Simulation summary

r²SCAN predicts that Sr₂ZrOsO₆ [C2/m] has a magnetic moment of 0.20 Bohr magnetons per atom.
r²SCAN gives Mg₁₅Mn [P6̄m2] a magnetic moment of 0.25 Bohr magnetons per atom.
r²SCAN gives Sr₃CoON₂ [P4/mmm] a magnetic moment of 0.00 Bohr magnetons per atom.
HSE06 predicts that Ti₄CoAg₈Al₃ [P4/mmm] (pressure: 8 GPa) has a magnetic moment of 0.43 Bohr magnetons per atom.
HSE06 predicts that AlIrTa₂O₈ [P2] has a magnetic moment of 0.00 Bohr magnetons per atom.
r²SCAN gives Pd12Ag3Sb [P4/mmm] a magnetic moment of 0.05 Bohr magnetons per atom.
r²SCAN gives BaSrAuO₃ [C2/m] a magnetic moment of 0.00 Bohr magnetons per atom.
r2SCAN+U+rVV10 gives Ti3SeBr4Cl3 [P3] a magnetic moment of 0.27 Bohr magnetons per atom.